DFT results

- monoclinic ordered RbCl0.8I0.2 (010) surface (C2/m), 9.4-Å-thick slab: DFT-HSE06 surface electron affinity 1.3 eV
- a-Zr0.6Si0.27Sr0.13Ox: r2SCAN+rVV10 (remark: a learned potential made the glass) Cahill-Pohl minimum thermal conductivity at 300 K 1.0 W/(m K), Cahill-Pohl minimum thermal conductivity at high temperature 1.2 W/(m K), longitudinal speed of sound 5.69 km/s, transverse speed of sound 3.02 km/s
- Ca8NiAg2 (C2/m): DFT-r2SCAN colour CIELAB (L*) 87, colour CIELAB (a*) -2, colour CIELAB (b*) 7, colour CIELAB (C*) 7
- trigonal Ti6Al2N (0001) surface (P-3m1), Ti3Al-terminated, with N beneath: DFT-r2SCAN work function 4.3 eV
- monoclinic CsBiP2S6 (P2_1): r2SCAN shifted to the HSE06 gap with spin–orbit coupling refractive index at 589 nm (at 22° from a) 2.71, refractive index at 589 nm (along b) 2.73, refractive index at 589 nm (at 27° from c) 2.78
- orthorhombic GaAl2Sb3 (Imm2): DFT-PBEsol lowest optical phonon at the zone centre (negative if imaginary) 56.04 cm⁻¹, mean lattice thermal conductivity at 300 K 34.04 W/(m K), mean lattice thermal conductivity at 300 K with a single isotope of each element 34.72 W/(m K)
- rhombohedral Ba2Rh6SnAs (R-3): DFT-r2SCAN interband ε2 (0.5 eV) 36, interband ε2 (0.75 eV) 38, interband ε2 (1 eV) 30, interband ε2 (1.25 eV) 31, interband ε2 (1.5 eV) 28, interband ε2 (2 eV) 21
- IrBiTe (Pca21): PET-MAD-S 1.6 (machine-learned potential) bulk modulus 112 GPa
- monoclinic CuCd2Cl6 (C2/m): DFT-HSE06 theoretical band gap 2.2 eV
- P63mc CdS(10-10) on Cmcm SnSe(010): r2SCAN+rVV10 work of separation 0.418 J/m², shortest distance across 2.83 Å, interface dipole 0.622 eV
- tetragonal RuIr3Ga4 (I4/mmm): DFT-r2SCAN interband ε2 (0.5 eV) 18, interband ε2 (0.75 eV) 15, interband ε2 (1 eV) 14, interband ε2 (1.25 eV) 15, interband ε2 (1.5 eV) 15, interband ε2 (2 eV) 14
- orthorhombic NbNiP (Pnma), dilute solid solution of manganese: DFT-r2SCAN (remark: it replaces Nb; with a chemical potential of -1.64 eV for the replaced atom) heat of solution from its element -0.52 eV